We ran r²SCAN on Er2OS2 in P21/c and found that its shear modulus is 50 GPa and its Young's modulus is 128 GPa.
When Ta4Zn2LaBa5O18 in P3 is calculated with r²SCAN, the shear modulus is 66 GPa and the Young's modulus is 173 GPa.